First-principles data

* BaPt2GeBi in P21/m: r²SCAN L* value 77, CIE a* -6, b* (CIELAB color) 12, chroma C* 13